First-principles data

K₂HfO₃ (space group P6₃/mcm, #193) by r²SCAN → density ρ 5.25 g/cm^3, cohesion energy 5.39 eV atom⁻¹
Hf₇Zr₂Se (space group P-6m2, #187) by r²SCAN → density ρ 11.30 g/cm^3, signed distance to the hull of all other phases (positive above) 65 meV per atom, cohesion energy 6.10 eV atom⁻¹, density of states at the Fermi level 0.56 per eV per atom
C14 ZrFe₂ (space group P6₃/mmc, #194) by r²SCAN → density ρ 7.49 g/cm^3, signed distance to the hull of all other phases (positive above) -83 meV per atom, cohesion energy 5.20 eV atom⁻¹, density of states at the Fermi level 0.57 per eV per atom [experimental value: ZrFe2 (C15 Laves, Fd-3m): density = 7614 kg/m³ (polycrystal, theoretical density from lattice constant, XRD)]
YBe₂Al₂ (space group P4/nmm, #129) by r²SCAN → density ρ 3.37 g/cm^3, signed distance to the hull of all other phases (positive above) 94 meV per atom, cohesion energy 4.07 eV atom⁻¹, density of states at the Fermi level 0.27 per eV per atom
vulcanite (CuTe) by LDA → density ρ 7.50 g/cm^3, density of states at the Fermi level 0.35 per eV per atom [experimental value: density = 7.09 g/cm³ (orthorhombic, 298 K)]
Ge₃Te₂Cl₂ (space group R-3m, #166) by r²SCAN+rVV10 → density ρ 4.97 g/cm^3, cohesion energy 3.17 eV atom⁻¹
Ca₂EuPt₃P₃ (space group P-62m, #189) by r²SCAN+rVV10 → density ρ 8.44 g/cm^3, signed distance to the hull of all other phases (positive above) 23 meV per atom, cohesion energy 5.25 eV atom⁻¹, density of states at the Fermi level 0.59 per eV per atom
NaRhH3 (space group Cmcm) by r²SCAN → density ρ 4.67 g/cm^3, signed distance to the hull of all other phases (positive above) 80 meV per atom, cohesion energy 2.96 eV atom⁻¹, density of states at the Fermi level 0.14 per eV per atom
Ra2IBrF2 (space group P21/m) by r²SCAN → density ρ 6.53 g/cm^3, signed distance to the hull of all other phases (positive above) 8 meV per atom, cohesion energy 4.46 eV atom⁻¹
α-MnMoO₄ by r²SCAN+U → density ρ 4.14 g/cm^3, signed distance to the hull of all other phases (positive above) 17 meV per atom [experimental value: density = 4.05 g/cm³ (monoclinic, 298 K)]
LaCoNi₄ (space group P6/mmm, #191) by r²SCAN → density ρ 8.48 g/cm^3, cohesion energy 4.70 eV atom⁻¹
NaBa₃TaO₆ (space group R-3c, #167) by r²SCAN → density ρ 6.47 g/cm^3, signed distance to the hull of all other phases (positive above) -69 meV per atom, cohesion energy 5.91 eV atom⁻¹